{"formula": "Ba4PdAs2", "sg": "Cc", "case": "(021) surface plane", "xc": "r2SCAN+rVV10", "specific surface energy [J/m2]": 0.66}
{"formula": "BaAl2Si2", "sg": "I4/mmm", "xc": "r2SCAN meta-GGA", "computed VBM–CBM gap [eV]": 0.00}
{"formula": "C6H14F4HfN2O2", "sg": "C2/c", "xc": "r2SCAN+rVV10", "effective mass of holes at 2° to the ab-plane normal [m0]": 7.2, "mh* along b [m0]": 20, "hole effective mass at 2° from the a axis [m0]": 33}
{"formula": "LaRuAl4Ge2", "sg": "P4/mmm", "xc": "r2SCAN+rVV10", "shear modulus [GPa]": 56, "modulus of elasticity in tension [GPa]": 142}
{"formula": "La5O4(SeO3)2Br3", "sg": "C2/m", "xc": "r2SCAN meta-GGA", "formation enthalpy [eV atom⁻¹]": -2.76}
{"formula": "PbCrSeO6", "sg": "C2", "xc": "r2SCAN meta-GGA", "me* (14° from c*) [m0]": 3.8, "electron effective mass in a direction tilted 14 degrees from the a axis [m0]": 12, "me* along b [m0]": 20}
{"formula": "P63/mmc Zr(0001)/Fd-3m C(111) stack", "xc": "r2SCAN+rVV10 with HSE06 band edges", "remark": "this method failed a lab check: a barrier's change between two metals on one substrate", "n-SBH [eV]": 4.08, "p-SBH [eV]": 1.23, "observed": "Zr on C (diamond): Schottky barrier for holes = 0.9 eV (single crystal, (100) face, oxygen-terminated surface, UPS)"}
{"formula": "YZr2Rh", "sg": "P4mm", "xc": "GGA-PBEsol", "compression modulus [GPa]": 93}